Calculated properties

KTlMnCl4 in P2_1/m, #11; r2SCAN+U+rVV10; unit cell volume 406.4 Å³; number of atoms in the cell 14
GdZrTc4 in P-3m1, #164; r²SCAN; unit cell volume (12 atoms) 212.9 Å³; volume per atom 17.74 Å³